{"formula": "Al2BaO6Sn", "sg": "P4/mmm, no. 123", "xc": "DFT-PBE", "unit cell volume (Z = 1) [Å³]": 111.3}
{"formula": "F5GaHf", "sg": "C2/c, no. 15", "xc": "DFT-r2SCAN", "unit cell volume [Å³]": 486.9, "number of formula units Z": 4, "volume per atom [Å³]": 17.39}